Simulation summary

| compound | symmetry | method | magnetic moment [μB/formula unit] |
|---|---|---|---|
| Cs1 Ge1 Mg1 Rb1 Te4 | C2, #5 | r2SCAN+rVV10 | 0.00 |
| Cl12 La2 Zn3 | C2/c, #15 | r2SCAN+rVV10 | 0.00 |
| CoZn8 | P-62m | PBEsol | 0.32 |
| Ba3Pd4As4 | C2/m | r2SCAN | 0.00 |